Computed values

2H-molybdenum diselenide (P6_3/mmc), Fe at the Mo position (Fe_{Mo}) / r2SCAN+rVV10 with HSE06 band edges (remark: The perfect crystal gains by a distortion that a defect or a carrier set off in another calculation, so it is probably unstable at 0 K, and these numbers are for the undistorted form) / zero phonon line (hole capture at charge -1): 0.84 eV / relaxation energy (hole capture at charge -1): 0.03 eV / emission peak if radiative (hole capture at charge -1): 0.82 eV / emission width at 300 K (hole capture at charge -1): 0.09 eV